First-principles data

* MgAlBF8 [Cm]: vdW-DF2 unit cell volume 290.6 Å³, number of formula units Z 2